Simulation summary

1. Ti2CN (space group #166): DFT (PBEsol) logarithmic mean energy of the phonons that couple 44.8 meV, London penetration depth without defects 38 nm, coherence length without defects 419 nm, spread of the superconducting gap over the Fermi surface 55 %, product of λ and the phonons' mean square energy 1225 meV²
2. Co3NiSi4 (space group #146): DFT (r2SCAN) logarithmic mean energy of the phonons that couple 28.7 meV, product of λ and the phonons' mean square energy in r2SCAN 291 meV²
3. Ti4GeN2 (space group #63): DFT (PBEsol) logarithmic mean energy of the phonons that couple 31.2 meV, product of λ and the phonons' mean square energy 471 meV²